Simulation summary

Q: What does DFT-r2SCAN give for MoN₄Rb₂Ti (No. 82)?
A: The formation energy is -0.91 eV/atom.

Q: What does mBEEF give for CoSiSm (No. 129) (remark: doubtful: it includes the strain energy of another functional's geometry)?
A: The formation energy is -0.50 eV/atom.

Q: What does DFT-r2SCAN give for AuBa₂Pd₃ (No. 166)?
A: The formation energy is -0.65 eV/atom.

Task: estimate the r2SCAN+rVV10 result for Sc7Ga2Te2 (C2/m).
Answer: formation energy -0.81 eV/atom

Task: estimate the DFT-r2SCAN result for NbO₄Ta (No. 13).
Answer: formation energy -2.81 eV/atom

Q: What does DFT-r2SCAN give for La₂Ni₅Pt₅ (No. 47)?
A: The formation energy is -0.66 eV/atom.

Q: What does DFT-PBEsol give for F₆Mg₂Sn (No. 189)?
A: The formation energy is -2.98 eV/atom.

Task: estimate the r2SCAN+rVV10 result for Cl₆KTaTl (No. 163).
Answer: formation energy -1.65 eV/atom

Q: What does SevenNet-l3i5 (machine-learned potential) give for indium tantalate (No. 36)?
A: The formation energy is -2.23 eV/atom.

Q: What does r2SCAN+rVV10 give for C₄H₁₀N₂O₁₀Zn (No. 15)?
A: The formation energy is -0.61 eV/atom.

Task: estimate the DFT-r2SCAN result for Ag₂₀Bi₃F₃₂Ru (No. 82).
Answer: formation energy -1.51 eV/atom

Q: What does DFT-PBEsol give for Au₂InPd (No. 119)?
A: The formation energy is -0.29 eV/atom.

Q: What does DFT (LDA) give for Cs₃F₂H₄Na₃ (No. 38)?
A: The formation energy is -1.15 eV/atom.

Task: estimate the r2SCAN+rVV10 result for Tl2Cr2GeTe6 (C2/m).
Answer: formation energy -0.30 eV/atom

Task: estimate the BLYP result for MgSe₄Zn₃ (No. 156).
Answer: formation energy -0.95 eV/atom

Q: What does r2SCAN+rVV10 give for potassium auride oxide (No. 221)?
A: The formation energy is -0.81 eV/atom.